{"formula": "Heusler MnFe₂Al", "sg": "Fm-3m", "xc": "GGA-PBEsol", "remark": "not the ground state", "volume of the conventional unit cell (16 atoms) [Å³]": 175.7}
{"formula": "YPdAuZn₅", "sg": "C2/m", "xc": "GGA-PBEsol", "unit-cell volume (32 atoms) [Å³]": 538.9}
{"formula": "BaSrAl₄O₈", "sg": "P-31m", "xc": "r²SCAN+D4", "cell volume V [Å³]": 188.5, "number of formula units Z": 1}
{"formula": "cesium hexafluorosilicate (Cs₂SiF₆)", "sg": "Fm-3m", "xc": "PBEsol+D3", "unit cell volume (Z = 4) [Å³]": 649.2}
{"formula": "GeC", "sg": "P3m1", "xc": "MACE-MPA-0 (machine-learned potential)", "cell volume [Å³]": 123.8, "number of formula units Z": 5}
{"formula": "BaTm₂O₄", "sg": "Pnma", "xc": "r²SCAN", "unit cell volume (Z = 4) [Å³]": 416.6}
{"formula": "ScCu4Zn", "sg": "F-43m", "xc": "HSE", "volume of the conventional unit cell [Å³]": 336.3, "number of atoms in the cell": 24, "volume per atom [Å³]": 14.01}
{"formula": "La2MnRh4As3", "sg": "P-4m2", "xc": "r²SCAN", "cell volume V (10 atoms) [Å³]": 184.3}
{"formula": "LiCuBeSi", "sg": "F-43m", "xc": "r²SCAN", "cell volume [Å³]": 177.6, "number of atoms in the cell": 16}
{"formula": "K₂AgIn₃Se₆", "sg": "C2/c", "xc": "AM05", "unit cell volume [Å³]": 2943, "number of atoms in the cell": 96}
{"formula": "MgZr₃C₂N₂", "sg": "I4/mmm", "xc": "r²SCAN", "volume of the unit cell (16 atoms) [Å³]": 197.0}
{"formula": "NiTe2", "sg": "C2/c", "xc": "r²SCAN+rVV10", "volume of the conventional unit cell (Z = 4) [Å³]": 343.0, "volume per atom [Å³]": 28.58}
{"formula": "Ba₃Ge₄Se", "sg": "P6₃mc", "xc": "r²SCAN", "cell volume (Z = 2) [Å³]": 527.5}
{"formula": "WAg₁₂", "sg": "Im-3", "xc": "TM", "conventional cell volume [Å³]": 451.6, "number of formula units Z": 2}
{"formula": "MgGa2Se2Te2", "sg": "C2", "xc": "PET-OMat-S+D3(BJ) (machine-learned potential)", "volume of the conventional unit cell [Å³]": 393.2, "number of formula units Z": 2}
{"formula": "Ba₆Pt", "sg": "Pnma", "xc": "r²SCAN", "cell volume (28 atoms) [Å³]": 1647}
{"formula": "TaCrMo₄C₄", "sg": "P2/m", "xc": "r²SCAN", "conventional cell volume (Z = 1) [Å³]": 115.3}
{"formula": "Mo₂RhCo", "sg": "P4/mmm", "xc": "vdW-DF-cx", "unit cell volume [Å³]": 54.25, "number of formula units Z": 1, "volume per atom [Å³]": 13.56}
{"formula": "Li2ZnSnO4", "sg": "I-4", "xc": "r²SCAN+rVV10", "unit cell volume (Z = 2) [Å³]": 186.2}
{"formula": "Zn4S3Te", "sg": "R3m", "xc": "r²SCAN", "unit cell volume (hexagonal axes) [Å³]": 520.4, "number of formula units Z": 3}
{"formula": "bismuth scandate (BiScO₃)", "sg": "R3c", "xc": "GGA-PBE", "unit cell volume (hexagonal axes, 30 atoms) [Å³]": 422.3}
{"formula": "Ta₆Nb₅", "sg": "C2/m", "xc": "r²SCAN", "unit cell volume [Å³]": 396.4, "number of formula units Z": 2}
{"formula": "BiRuO3", "sg": "R3c", "xc": "GGA-PBE", "cell volume (hexagonal axes, 30 atoms) [Å³]": 370.5}
{"formula": "MgCu₄Tl", "sg": "F-43m", "xc": "SG4", "volume of the unit cell (24 atoms) [Å³]": 345.4, "volume per atom [Å³]": 14.39}
{"formula": "Mg₄SiGe", "sg": "P4/mmm", "xc": "LDA", "unit cell volume [Å³]": 123.7, "number of formula units Z": 1, "volume per atom [Å³]": 20.62}
{"formula": "Al₂B₄N₅Sb", "sg": "Amm2", "xc": "PET-MAD-S 1.6+D3(BJ) (machine-learned potential)", "cell volume V [Å³]": 318.5, "number of formula units Z": 2}
{"formula": "Ni₆ZnAl", "sg": "P-6m2", "xc": "r²SCAN", "cell volume V [Å³]": 88.16, "number of atoms in the cell": 8}
{"formula": "Rb2MgCdF6", "sg": "Fm-3m", "xc": "r²SCAN", "unit-cell volume [Å³]": 603.0, "number of formula units Z": 4}
{"formula": "Rb2K2ZrPo4", "sg": "P-42c", "xc": "r²SCAN", "unit cell volume (Z = 8) [Å³]": 3426}
{"formula": "LiTiPdGa", "sg": "F-43m", "xc": "BEEF-vdW", "conventional cell volume (Z = 4) [Å³]": 233.7}
{"formula": "epsilon-Ag3Sn", "sg": "Pmmn", "xc": "GGA-PBE", "unit cell volume [Å³]": 155.3, "number of atoms in the cell": 8, "volume per atom [Å³]": 19.42}
{"formula": "FeMn", "sg": "Pm-3m", "xc": "r²SCAN-L", "unit cell volume (Z = 1) [Å³]": 22.33}